Calculated properties

r2SCAN with spin–orbit coupling run on CuK2As (Cmcm, no. 63), hole carriers (remark: The undoped crystal's own electrons and holes change the coefficient by 10 μV/K or more up to 10¹⁸ per cm³ at 900 K, and the second set's often at heavier doping and lower temperature too. Those values hang on the gap, and on giving electrons and holes the same relaxation time. r2SCAN usually makes a gap too narrow. HSE06 gives these bands a gap of 1.87 eV) finished: maximum PF/τ at room temperature = 10 ×10¹⁰ W/(m K² s), maximum PF/τ at 600 K = 19 ×10¹⁰ W/(m K² s), maximum PF/τ at 900 K = 24 ×10¹⁰ W/(m K² s)